Computed values

| Crystal | Space group | Theory | Result |
|---|---|---|---|
| PtSi4 | Ccce | SevenNet-l3i5 (machine-learned potential) | volume of the conventional unit cell 315.1 Å³; number of atoms in the cell 20 |
| Co2ZnGa | I4/mmm | DFT (r2SCAN) | unit cell volume (Z = 2) 93.92 Å³ |
| Ba3LuPd2O9 | P6_3/mmc | DFT (r2SCAN) | unit cell volume 432.6 Å³; number of formula units Z 2; volume per atom 14.42 Å³ |
| cubic perovskite EuNbO3 | - | DFT (r2SCAN) | unit cell volume (5 atoms) 65.55 Å³; volume per atom 13.11 Å³ |
| CdGaF6 | R-3 | r2SCAN+SOC | cell volume (hexagonal axes) 313.9 Å³; number of atoms in the cell 24; volume per atom 13.08 Å³ |
| HfNbNiGe2 | C2/m | DFT (PBEsol) | unit cell volume 308.5 Å³; number of formula units Z 4 |
| HfZr2N | Immm | optPBE-vdW | cell volume V (8 atoms) 146.0 Å³ |
| MoP2 | C2/m | DFT (PBEsol) | volume of the unit cell 171.7 Å³; number of atoms in the cell 12; volume per atom 14.31 Å³ |
| VRh3 | R-3m | HISS | unit-cell volume (hexagonal axes) 156.8 Å³; number of atoms in the cell 12 |
| Er7Au2Po2 | Imm2 | DFT (r2SCAN) | unit cell volume 614.7 Å³; number of formula units Z 2 |
| Fe11Si | Cmmm | MACE-MPA-0 (machine-learned potential) | unit cell volume 280.8 Å³; number of formula units Z 2; volume per atom 11.70 Å³ |
| RbAgIn2Br8 | P-1 | DFT (PBEsol) | unit cell volume 369.5 Å³; number of atoms in the cell 12 |